Computed values

1. PbSn4S5 (I4, no. 79): r²SCAN conventional cell volume 505.3 Å³, number of formula units Z 2
2. Bi3SbS3Te3 (Pm, no. 6): SevenNet-0+D3(BJ) (machine-learned potential) unit cell volume 289.6 Å³, number of atoms in the cell 10